Simulation summary

At the r2SCAN with HSE06 band edges level, an Al_Ge center in tetragonal Ag2BeGeS4 (I-4) (in the growth that favours it most) shows a defect formation energy at mid-gap of 0.07 eV.